cubic lead zirconium oxide
functional: PBE+U
conventional cell volume (Z = 1): 73.42 Å³
volume per atom: 14.68 Å³

MgSn2O5 (Cmcm)
functional: PBEsol
conventional cell volume (32 atoms): 431.9 Å³

MnTi2Se4 (No. 12)
functional: r²SCAN
unit cell volume (Z = 2): 287.3 Å³

Lu3Th (No. 194)
functional: r²SCAN
volume of the conventional unit cell: 242.1 Å³
number of formula units Z: 2

B2NSb (P3m1)
functional: LDA
cell volume V: 46.33 Å³
number of formula units Z: 1
volume per atom: 11.58 Å³

α-lithia
functional: rigid-ion Morse (force field)
cell volume V (12 atoms): 98.82 Å³

ScInGaN3 (No. 44)
functional: PET-OMat-S (machine-learned potential)
unit cell volume (Z = 2): 169.4 Å³

TaNbO5 (No. 47)
functional: PBEsol
unit cell volume (14 atoms): 191.6 Å³

SnSe2 (tin(IV) selenide) (No. 227)
functional: MACE-MPA-0 (machine-learned potential)
conventional cell volume: 1341 Å³
number of formula units Z: 16

melilite-type Y2Be2GeO7
functional: r²SCAN
volume of the unit cell (24 atoms): 261.6 Å³
volume per atom: 10.90 Å³

MgV3O6 (R3)
functional: r²SCAN
cell volume (hexagonal axes, Z = 3): 295.8 Å³

SmNi4In (No. 216)
functional: r²SCAN
unit cell volume (24 atoms): 348.5 Å³